First-principles data

[HSE06 hybrid DFT] monoclinic Al2In2PAs3 in C2/m, biaxial ε∥ = +1.2%, (001) plane: cell volume per atom = 20 Å^3/atom
[HSE06 hybrid DFT] Rb2PtNp3O12 in R-3m: theoretical band gap = 2.6 eV
[HSE06 hybrid DFT] tetragonal Rb4OBr2 in I4/mmm: electronic contribution to the dielectric constant = 2.50, index of refraction (n) = 1.58, n_max − n_min = 0.024, reflectance in the transparent region below the gap = 0.051, optical polarizability = 19.7 Å³ per formula unit
[HSE06 hybrid DFT] Sr(Gd0.625Y0.375)2O4 in Pnma, substitutionally disordered alloy: theoretical band gap = 5.1 eV
[r²SCAN+rVV10] Cs2AgBaCl5 in Cmc21: cell volume per atom = 34 Å^3/atom
[r2SCAN meta-GGA] tetragonal Hf3Pd12Bi in P4/mmm: shortest Hf–Pd distance = 2.76 angstrom, closest Pd–Pd contact distance = 2.79 angstrom, shortest Pd–Bi distance = 2.83 angstrom
[MACE-MPA-0 (machine-learned potential)] BaMgZnGa2 in I-4m2: cell volume per atom = 25 Å^3/atom
[r²SCAN+rVV10 with HSE06 band edges] cubic RbPaS3 in Pm-3m, interstitial Pa (Pa_i), Δμ at the growth limit of lowest defect ΔHf (remark: further charges may be stable): formation energy at the VBM for charge state +5 = -1.90 eV, formation energy at the VBM for charge state +4 = -1.89 eV, formation energy at the VBM for charge state +3 = -0.95 eV, formation energy at the VBM for charge state +2 = 0.23 eV, formation energy at the VBM for charge state +1 = 1.99 eV, formation energy at the VBM for charge state 0 = 3.61 eV
[r²SCAN with HSE06 band edges] Mg2ZnP2 in P3m1, Mg vacancy, site 1b at 1/3 2/3 0.36, in the growth that favours it most (remark: further charges may be stable): ΔHf (EF = E_VBM + Eg/2) = 0.56 eV
[r2SCAN meta-GGA] cubic TbPt4In in F-43m: density of states at the Fermi level with spin-orbit coupling = 0.54 per eV per atom
[r2SCAN meta-GGA] NaMg3(HPO4)2(PO4) in C2/c: B/G = 1.78, vl = 7.83 km/s, shear sound velocity = 4.44 km/s, mean sound velocity vm = 4.94 km/s, characteristic Debye temperature Θ = 682 K, minimum lattice thermal conductivity = 2.0 W m⁻¹ K⁻¹
[HSE06 hybrid DFT] orthorhombic MnWO3F2 in Cmcm: max abs(m) in Mn atomic spheres = 4.18 Bohr magnetons
[r²SCAN+rVV10] triclinic C9H13NO3 in P-1: cell volume per atom = 8 Å^3/atom
[r2SCAN meta-GGA] NbAuB in Cmcm: CIELAB lightness L* = 76, CIELAB a* (+ red, − green) = 0.00, b* (CIELAB color) = 4, C*ab = 4
[r2SCAN meta-GGA] orthorhombic Ca2AgSi3 in Fmmm, Pd dopant on an Ag site (Pd_Ag), 1 of 4 replaced: substitution energy E_sub = -1.4 eV
[r2SCAN meta-GGA] tetragonal Mn2Ni9Zn in P4/mmm: modulus of rigidity = 91.6 GPa, elastic modulus = 237 GPa, Poisson's coefficient ν = 0.29, volumetric mass density = 8.77 g/cm^3, bulk modulus B = 190 GPa, universal anisotropy index A^U = 1.4
[GGA-PBEsol] tetragonal Sc5Co4Ga in P4/mmm, +2.4% strain along [100], no Poisson relaxation: net spin moment = 0.0 μB/atom
[r2SCAN meta-GGA] tetragonal SrAu4In4 in P4_2/nmc: interband ε2 at 0.5 eV = 117, interband ε2 at 0.75 eV = 74, interband ε2 at 1 eV = 39, interband ε2 at 1.25 eV = 27, interband ε2 at 1.5 eV = 23, interband ε2 at 2 eV = 18
[r2SCAN meta-GGA] monoclinic HfF4 (hafnium tetrafluoride) in P2_1/c, for T = 600 K: cubic anharmonic force as a percentage of the harmonic force at classical thermal displacements = 21, 100 × τ_4ph⁻¹/τ_total⁻¹ for heat-carrying modes = 9, 100 × κC/(κP + κC) = 25
[r²SCAN+D3(BJ)-ATM] Ba4BiCl5 in Immm: softest optical mode frequency at q = 0 (negative if unstable) = 35.10 cm^-1, mean electronic dielectric constant ε∞ = 3.916, directionally averaged long-wavelength refractive index = 1.979
[r²SCAN's bands fitted to HSE06's (with spin-orbit coupling)] orthorhombic ZnGeAsP in I2_12_12_1, temperature: 600, bands: hse06, doping: 20: band gap Eg used in the calculation (HSE06 including spin–orbit interaction, overlap counted as negative) = 1.59 eV
[r²SCAN+rVV10] BaMoO3(111) (Pm-3m) with an YB6(111) (Pm-3m) overlayer: work of separation (WoS) = 3.00 J m⁻², closest atomic contact across the interface = 2.35 angstrom, contact potential difference V_CPD = 0.33 eV
[r²SCAN+rVV10] tetragonal NaTlF4 in P4/mmm: compression modulus = 81 GPa
[r2SCAN meta-GGA] MgZrNi2Bi2 in I-42d, (110) surface, ending in MgZrNi2Bi2 over MgZrNi2Bi2: mean of the two principal surface stresses (tension positive) = 1.4 N/m